* AlGeTe (space group R-3m): r2SCAN+rVV10 elastic constant (C11) 94.8 GPa, elastic constant (C12) 24.9 GPa, elastic constant (C13) 10.8 GPa, elastic constant (C33) 39.1 GPa, elastic constant (C44) 11.8 GPa, elastic constant (C14) -1.3 GPa
* IrAgCl₂F₄ (space group C2/m): r2SCAN meta-GGA mean phonon frequency (Ag) 80 cm-1, mean phonon frequency (Ir) 174 cm-1, mean phonon frequency (Cl) 209 cm-1, mean phonon frequency (F) 304 cm-1
* Bi₂TlF₇ (space group Cmmm): r2SCAN+rVV10 density 6.72 g/cm³, energy above competing phases 76 meV/atom, cohesive energy 3.82 eV/atom
* ScAuGeS₃ (space group Cmcm): r2SCAN meta-GGA bulk over shear modulus 1.93, longitudinal sound speed 4.19 km/s, transverse sound speed 2.32 km/s, mean sound speed 2.59 km/s, Debye temperature 280 K, minimum lattice thermal conductivity 0.65 W/(m K)
* Cs2SCl6 (space group Fm-3m): r2SCAN meta-GGA theoretical smallest direct gap 2.652 eV
* HfSe₂ (space group R3̄m), electrons: HSE06 with spin–orbit coupling Seebeck coefficient at 900 K (doping 1e+18 per cm³) -435 μV/K, Seebeck coefficient at 900 K (doping 1e+19 per cm³) -473 μV/K, Seebeck coefficient at 900 K (doping 1e+20 per cm³) -283 μV/K, Seebeck coefficient at 900 K (doping 1e+21 per cm³) -117 μV/K
* TaN(101̄0) [P6̄m2] on top of cubic ScNiSb(110): r2SCAN+rVV10 shortest distance across 2.05 Å, interface dipole 1.53 eV
* LiHI (space group C2/m): r2SCAN+rVV10 energy above hull 29 meV/atom, cohesive energy 2.69 eV/atom, density 2.87 g/cm³, formation energy with spin-orbit coupling -0.872 eV/atom
* Nb3VO10 (space group Pm): HSE06+D3 energy of mixing from V2O5 and Nb2O5 in the P21/m structure 24.04 meV/atom
* Ta₃HfCN₃ (space group Pm3̄m), lattice parameters set to HfZr₃CN₃ values: HSE06 hybrid DFT density of states within about 0.2 eV of the Fermi level 0.364 states/eV per atom
* ReHgO₄ (space group P2₁/c): r2SCAN+rVV10 hole mass (along b) 1.6 m_e, hole mass (at 5° from a) 4.0 m_e, hole mass (at 5° from the normal to the ab plane) 29 m_e
* NbMnBa₂O₆ (space group I4/mmm): r2SCAN+U mean Bader basin volume (Ba) 21.1 Å³, mean Bader basin volume (Mn) 8.1 Å³, mean Bader basin volume (Nb) 8.8 Å³, mean Bader basin volume (O) 12.6 Å³
* CuAuY₂Si₂ (space group P6̄m2): DFT (PBEsol) theoretical band gap 0.00 eV
* AgSi₂H₂Br (space group P2₁/m): r2SCAN meta-GGA density 3.36 g/cm³, energy above competing phases 136 meV/atom, cohesive energy 3.10 eV/atom
* La3CO2 (space group Immm): r2SCAN meta-GGA plasma frequency 3.95 eV, rms Fermi velocity 6.56 ×10⁵ m/s, resistivity times mean free path 21.1 ×10⁻¹⁶ Ω m², lowest plasma frequency 3.78 eV, highest plasma frequency 4.14 eV, resistivity times mean free path along best axis 19.9 ×10⁻¹⁶ Ω m²
* Ga₂BaGe₂O₈ (space group P2₁/c), vacant O site (Va_O), at (0.01, 0.08, 0.3) on a 4e lattice site: DD-RSH-CAM (remark: further charges may be stable) transition level above valence band (+2/0) 4.05 eV, transition level below conduction band (+2/0) 3.76 eV